When Co2PdNi4 (I4mm) is calculated with AM05, the D(E) averaged from about 0.2 eV below to about 0.2 eV above EF is 1.373 states/eV per atom, the electron spin polarization in an energy window around EF is -76.63 % and the largest on-site spin moment is 1.754 Bohr magnetons.
When Fe₂CoPd₃Ni₂ (R3m) (at 6 GPa) is calculated with DFT-PBEsol, the D(E) averaged from about 0.2 eV below to about 0.2 eV above EF is 0.982 states/eV per atom, the electron spin polarization in an energy window around EF is -56.90 % and the largest on-site spin moment is 2.779 Bohr magnetons.
When Y₂Zn₂Cd (P4/mbm) (on the lattice of Y2Zn2In) is calculated with r2SCAN+rVV10 (remark: doubtful), the D(E) averaged from about 0.2 eV below to about 0.2 eV above EF is 0.910 states/eV per atom.
We ran DFT (LDA) on TaMn₂Ga (P4/mmm) (+3.6% biaxial strain in the (001) plane) and found that its D(E) averaged from about 0.2 eV below to about 0.2 eV above EF is 0.801 states/eV per atom, its mean Fermi velocity ⟨vF⟩ is 2.260 10⁵ m/s, its electron spin polarization in an energy window around EF is -69.62 %, its largest on-site spin moment is 1.006 Bohr magnetons, its MAE (positive for easy axis) is 0.244 meV atom⁻¹ and its E_MCA/V (easy axis positive) is 2.971 MJ/m³.
When Ti₄IrAg (P4/mmm) (at 4 GPa) is calculated with DFT-r2SCAN, the D(E) averaged from about 0.2 eV below to about 0.2 eV above EF is 0.485 states/eV per atom.
We ran BEEF-vdW on Sc₆Sn₂C (P3̄m1) (remark: doubtful: the average over energy may be far from the value at the Fermi level itself, and can even change the other way) and found that its D(E) averaged from about 0.2 eV below to about 0.2 eV above EF is 1.299 states/eV per atom.
When Ca₆Al₂O (C2/m) is calculated with DFT-HSE06, the D(E) averaged from about 0.2 eV below to about 0.2 eV above EF is 0.637 states/eV per atom.
We ran DFT-PBEsol on RhCo₃ (P6̄m2) (on the lattice of FeCo3) and found that its D(E) averaged from about 0.2 eV below to about 0.2 eV above EF is 1.189 states/eV per atom, its mean Fermi velocity ⟨vF⟩ is 2.852 10⁵ m/s, its electron spin polarization in an energy window around EF is -4.34 % and its largest on-site spin moment is 1.633 Bohr magnetons.
We ran WC on Ba₃Ag₂P₄ (C2/m) (remark: doubtful) and found that its D(E) averaged from about 0.2 eV below to about 0.2 eV above EF is 0.324 states/eV per atom.
We ran optB86b-vdW on NbWMo₂ (Fm3̄m) (on the lattice of NbWCr2) and found that its D(E) averaged from about 0.2 eV below to about 0.2 eV above EF is 0.485 states/eV per atom.
When Ag2ZnGa (I-4m2) is calculated with SOGGA11, the D(E) averaged from about 0.2 eV below to about 0.2 eV above EF is 0.333 states/eV per atom and the mean Fermi velocity ⟨vF⟩ is 8.779 10⁵ m/s.
We ran DFT-r2SCAN on FeCo2AlC (P4/mmm) (+1% biaxial strain in the (100) plane) and found that its D(E) averaged from about 0.2 eV below to about 0.2 eV above EF is 0.449 states/eV per atom, its electron spin polarization in an energy window around EF is -23.97 %, its largest on-site spin moment is 2.183 Bohr magnetons, its strain energy is 2.952 meV atom⁻¹ and its mean in-plane stress (negative in compression) is 4.199 GPa.
When Ta2CrMn3 (R-3m) (spins 120° order) is calculated with AM05 (remark: doubtful), the D(E) averaged from about 0.2 eV below to about 0.2 eV above EF is 1.732 states/eV per atom.
When TaCo₂ (Fd3̄m) is calculated with optB88-vdW, the D(E) averaged from about 0.2 eV below to about 0.2 eV above EF is 1.503 states/eV per atom, the electron spin polarization in an energy window around EF is -5.67 % and the largest on-site spin moment is 0.130 Bohr magnetons.
When NaVCoP₂ (I4̄m2) is calculated with MS-B86bl, the D(E) averaged from about 0.2 eV below to about 0.2 eV above EF is 0.500 states/eV per atom, the electron spin polarization in an energy window around EF is 3.42 % and the largest on-site spin moment is 0.950 Bohr magnetons.
When Y₃Cu₄Si₂ (C2/m) is calculated with r2SCAN+SOC, the D(E) averaged from about 0.2 eV below to about 0.2 eV above EF is 0.382 states/eV per atom.
In the lab, SrFeO3 (Pm-3m) shows an ordered moment of 2.7 μB (perovskite, for Fe, 77 K, helical spin structure). We ran v2-sregTM on cubic perovskite strontium ferrate(IV) (Pm3̄m) and found that its D(E) averaged from about 0.2 eV below to about 0.2 eV above EF is 0.217 states/eV per atom, its electron spin polarization in an energy window around EF is -26.77 % and its largest on-site spin moment is 2.958 Bohr magnetons.
When GaSb2Se (R3m) (+5.4% shear strain between [0001] and [11-20]) is calculated with r2SCAN+D3(BJ), the D(E) averaged from about 0.2 eV below to about 0.2 eV above EF is 0.360 states/eV per atom, the mean Fermi velocity ⟨vF⟩ is 5.966 10⁵ m/s, the strain energy is 1.489 meV atom⁻¹ and the shear stress σs is 0.416 GPa.
We ran DFT-PBEsol on CoPtCuAl₅ (P4mm) and found that its D(E) averaged from about 0.2 eV below to about 0.2 eV above EF is 0.439 states/eV per atom, its electron spin polarization in an energy window around EF is 9.49 % and its largest on-site spin moment is 0.206 Bohr magnetons.
We ran DFT (LDA) on YAg8 (I4/mmm) and found that its D(E) averaged from about 0.2 eV below to about 0.2 eV above EF is 0.426 states/eV per atom.
When Mn₃Mo (Immm) (-2.4% biaxial strain in the (001) plane) is calculated with PBEsol+SOC, the D(E) averaged from about 0.2 eV below to about 0.2 eV above EF is 1.503 states/eV per atom, the largest on-site spin moment is 1.433 Bohr magnetons and the maximum absolute local orbital moment is 0.006 Bohr magnetons.
We ran DFT-r2SCAN on the (100) surface of Zr3W3N4 (C2) (11.8 Å film) and found that its D(E) averaged from about 0.2 eV below to about 0.2 eV above EF is 0.439 states/eV per atom.
We ran DFT-r2SCAN on the (10-10) surface of Zr2MoB6 (P6/mmm) (13.9 Å film) and found that its D(E) averaged from about 0.2 eV below to about 0.2 eV above EF is 0.369 states/eV per atom.
When TaRuNiCu (Pmmm) (on the lattice of TaRuPtCu) is calculated with DFT-PBEsol, the D(E) averaged from about 0.2 eV below to about 0.2 eV above EF is 0.250 states/eV per atom, the largest on-site spin moment is 0.000 Bohr magnetons, the free-carrier plasma energy averaged over all directions is 2.655 eV and the orientationally averaged ρλ figure of merit is 36.30 10⁻¹⁶ Ω m².